DFT results

a-Al2O3 with a Pd3Co metal gate by r2SCAN (remark: a learned potential made the glass) => work function Φ of the detached electrode 4.816 eV, rigid work of separation 1.125 J/m^2
a-Al2O3 with a Sc3La metal gate by r2SCAN (remark: a learned potential made the glass) => work function Φ of the detached electrode 2.912 eV, rigid work of separation 3.922 J/m^2
a-ZrO2 with a Mo3Ba metal gate by r2SCAN (remark: a learned potential made the glass) => work function Φ of the detached electrode 2.670 eV, rigid work of separation 2.533 J/m^2
a-HfSiO4 with a Mo3Sr metal gate by r2SCAN (remark: a learned potential made the glass) => work function Φ of the detached electrode 2.511 eV, rigid work of separation 2.142 J/m^2